DFT results

Task: estimate the r2SCAN+DMFT at 600 K with a fixed double counting, paramagnetic, with an assumed rate for phonons result for Mg₂Fe₃Si₃N₈ (P1, #1) (double counting: fixed, bands: r2scan, kelvin: 600).
Answer: electrical resistivity at 600 K from dynamical mean-field theory 2770 μΩ cm and paramagnetic-state thermoelectric power at 600 K from dynamical mean-field theory -20 uV/K

Q: What does r2SCAN+DMFT at 600 K with a fixed double counting, paramagnetic, with an assumed rate for phonons give for FeIr₃ (Pm3̄m, #221) (remark: with mostly assumed scattering)?
A: The electrical resistivity at 600 K from dynamical mean-field theory is 11 μΩ cm and the thermopower at 600 K from DMFT is 1.1 uV/K.